Simulation summary

According to DFT (r2SCAN), TlLi<sub>4</sub>F<sub>7</sub> [No. 216] has a rms displacement along one axis at 298 K (Li) of 0.131 Å, a rms displacement along one axis at 298 K (Tl) of 0.108 Å and a rms displacement along one axis at 298 K (F) of 0.140 Å.